We ran r2SCAN with HSE06 band edges on a La-for-Ca substitution (La_Ca) in Ca2PtSnO6 in #14 (remark: further charges may be stable) and found that its emission FWHM at 300 K for hole capture in charge state 0 is 0.58 eV.
We ran HSE on As on S's site in zinc-blende ZnS in F-43m and found that its 300 K emission peak width (FWHM) for capture of a CBM electron by the 0 charge state is 0.40 eV.
When a N-for-S substitution (N_S) in AgMg2InS4 in #121 is calculated with r2SCAN with HSE06 band edges, the 300 K emission peak width (FWHM) for capture of a CBM electron by the 0 charge state is 0.35 eV.
When a missing Ge atom (v_Ge) in Ga2GeO5 in #63 is calculated with r2SCAN with HSE06 band edges, the emission FWHM at 300 K for hole capture in charge state -2 is 0.73 eV.
When a N-for-O substitution (N_O) in tialite (aluminium titanate) (site 4c at 0 0.24 0.25) is calculated with r2SCAN with HSE06 band edges, the 300 K emission peak width (FWHM) for capture of a CBM electron by the 0 charge state is 0.70 eV.
When La on Sr's site in SrThBr6 in Pmma is calculated with r2SCAN+rVV10 with HSE06 band edges (remark: further charges may be stable; Its formation energy is below zero at every Fermi level, so either the crystal takes up this defect in bulk, or a competing phase that would limit it isn't listed), the emission FWHM at 300 K for hole capture in charge state 0 is 0.41 eV.
We ran r2SCAN with HSE06 band edges on a Zr-for-Sc substitution (Zr_Sc) in B-type scandium(III) oxide in #12 (site 4i at 0.14 0 0.49) (remark: further charges may be stable) and found that its emission FWHM at 300 K for hole capture in charge state 0 is 0.46 eV.
When a Sb-for-Ge substitution (Sb_Ge) in LiGeBO4 in #82 is calculated with r2SCAN with HSE06 band edges (remark: further charges may be stable), the emission FWHM at 300 K for hole capture in charge state -1 is 0.81 eV.